| Crystal | Space group | System | Theory | Result |
|---|---|---|---|---|
| intermetallic ZrCu4Zn4 | I4/mmm | - | r²SCAN | E_form -0.07 eV atom⁻¹ |
| zinc iron rhodium oxide Zn2FeRh3O8 | R-3m | T/K = 300 | r2SCAN+U | cubic anharmonic force as a percentage of the harmonic force at classical thermal displacements 15; percentage contribution of four-phonon processes to the scattering of heat-carrying phonons 5; off-diagonal contribution to lattice thermal conductivity in percent 1 |
| intermetallic HfPdAgAl | F-43m | at 5 gigapascals | HISS+SOC | density of states within about 0.2 eV of the Fermi energy 0.275 states/eV per atom; mean carrier speed at the Fermi energy 6.742 10⁵ m/s |
| SrAl2S4 | Fddd | (010) surface, ending in half a plane of Sr over S, from the bulk band edges | HSE06 | surface IP 6.65 eV |
| potassium copper arsenide K2CuAs | Cmcm | interstitial copper (Cu_i) diffusion, ion charge: 1, path: the easiest | r2SCAN+rVV10 on a learned potential's paths | activation barrier for hopping 0.28 eV |
| yttrium bismuth tin oxide YBiSn2O7 | Imma | p-type transport | HSE06 + spin-orbit coupling | thermoelectric power (TEP) at 600 K with doping of 1e+18 per cubic centimetre 634 uV/K; thermoelectric power (TEP) at 600 K with doping of 1e+19 per cubic centimetre 437 uV/K; thermoelectric power (TEP) at 600 K with doping of 1e+20 per cubic centimetre 246 uV/K; thermoelectric power (TEP) at 600 K with doping of 1e+21 per cubic centimetre 107 uV/K |
| intermetallic Sr6Ag5In | Immm | - | r²SCAN | ⟨V_Bader⟩(Sr) 21.6 Å3; ⟨V_Bader⟩(Ag) 38.2 Å3; ⟨V_Bader⟩(In) 43.1 Å3 |
| C10H6N4O4S2 | P21/c | - | r2SCAN+rVV10 | E_form -0.01 eV atom⁻¹ |